1. Ga2O(PO4) [No. 2], 600 K: r2SCAN a-axis lattice thermal conductivity 1.9 W/mK, LTC along the b-axis 1.4 W/mK, κ_L along c 1.9 W/mK
2. Ca2RhSbO6 [No. 14], 600 K: r2SCAN lattice component of thermal conductivity (κ_l) 3.6 W/mK, isotopically pure κ_ph 3.6 W/mK, phonon thermal conductivity for a grain size of 100 nm 3.0 W/mK, lattice contribution to the thermal diffusivity 1.1 mm²/s, constant-volume volumetric heat capacity ρc_v 3.29 MJ/(m³ K), anharmonic phonon linewidth as a percentage of phonon frequency (weighted by heat capacity) 4.4
3. Na2NpPuN4 [No. 10], 600 K: r2SCAN a-axis lattice thermal conductivity 1.6 W/mK, LTC along the b-axis 4.1 W/mK, κ_L along c 3.6 W/mK
4. Sr6ScGa(BO3)6 [No. 148], 600 K: r2SCAN a-axis lattice thermal conductivity 1.4 W/mK, LTC along the b-axis 1.4 W/mK, κ_L along c 1.9 W/mK
5. Ac2(CN2)S2 [C2/m], at 300 K: r2SCAN a-axis lattice thermal conductivity 7.6 W/mK, LTC along the b-axis 6.3 W/mK, κ_L along c 6.3 W/mK
6. PdSO4 [C2/c], at 600 K: r2SCAN lattice component of thermal conductivity (κ_l) 3.3 W/mK, isotopically pure κ_ph 3.3 W/mK, phonon thermal conductivity for a grain size of 100 nm 2.6 W/mK, lattice contribution to the thermal diffusivity 1.3 mm²/s, constant-volume volumetric heat capacity ρc_v 2.51 MJ/(m³ K), anharmonic phonon linewidth as a percentage of phonon frequency (weighted by heat capacity) 5.4
7. chalcopyrite cadmium silicon phosphide, 600 K: r2SCAN a-axis lattice thermal conductivity 5.6 W/mK, LTC along the b-axis 5.6 W/mK, κ_L along c 5.3 W/mK
8. marcasite-type osmium ditelluride, 300 K: r2SCAN lattice component of thermal conductivity (κ_l) 30 W/mK, isotopically pure κ_ph 34 W/mK, phonon thermal conductivity for a grain size of 100 nm 15 W/mK, lattice contribution to the thermal diffusivity 18 mm²/s, constant-volume volumetric heat capacity ρc_v 1.69 MJ/(m³ K), anharmonic phonon linewidth as a percentage of phonon frequency (weighted by heat capacity) 0.15
9. CaGeF [R-3m], at 600 K: r2SCAN a-axis lattice thermal conductivity 2.1 W/mK, LTC along the b-axis 2.1 W/mK, κ_L along c 2.0 W/mK
10. Ga2SeS2 [No. 9], 600 K: r2SCAN a-axis lattice thermal conductivity 2.8 W/mK, LTC along the b-axis 2.5 W/mK, κ_L along c 4.0 W/mK
11. PrBi2O4Cl [P4/mmm], at 300 K: r2SCAN a-axis lattice thermal conductivity 7.4 W/mK, LTC along the b-axis 7.4 W/mK, κ_L along c 1.0 W/mK
12. Sn4TeS3 [Pm], at 300 K: r²SCAN+rVV10 lattice component of thermal conductivity (κ_l) 1.2 W/mK, isotopically pure κ_ph 1.3 W/mK, phonon thermal conductivity for a grain size of 100 nm 1.0 W/mK, lattice contribution to the thermal diffusivity 0.84 mm²/s, constant-volume volumetric heat capacity ρc_v 1.48 MJ/(m³ K), anharmonic phonon linewidth as a percentage of phonon frequency (weighted by heat capacity) 2.8
13. La6MoO12 [R-3], at 600 K: r2SCAN lattice component of thermal conductivity (κ_l) 1.8 W/mK, isotopically pure κ_ph 1.8 W/mK, phonon thermal conductivity for a grain size of 100 nm 1.6 W/mK, lattice contribution to the thermal diffusivity 0.75 mm²/s, constant-volume volumetric heat capacity ρc_v 2.46 MJ/(m³ K), anharmonic phonon linewidth as a percentage of phonon frequency (weighted by heat capacity) 7.4
14. AuSiP [No. 160], 300 K: r2SCAN lattice component of thermal conductivity (κ_l) 24 W/mK, isotopically pure κ_ph 25 W/mK, phonon thermal conductivity for a grain size of 100 nm 14 W/mK, lattice contribution to the thermal diffusivity 14 mm²/s, constant-volume volumetric heat capacity ρc_v 1.73 MJ/(m³ K), anharmonic phonon linewidth as a percentage of phonon frequency (weighted by heat capacity) 1.7
15. AgTeO4 [P21/c], at 600 K: r2SCAN lattice component of thermal conductivity (κ_l) 6.3 W/mK, isotopically pure κ_ph 6.4 W/mK, phonon thermal conductivity for a grain size of 100 nm 4.7 W/mK, lattice contribution to the thermal diffusivity 2.0 mm²/s, constant-volume volumetric heat capacity ρc_v 3.23 MJ/(m³ K), anharmonic phonon linewidth as a percentage of phonon frequency (weighted by heat capacity) 2.5
16. Cu2PO4 [P-1], at 300 K: r2SCAN a-axis lattice thermal conductivity 2.3 W/mK, LTC along the b-axis 1.1 W/mK, κ_L along c 1.2 W/mK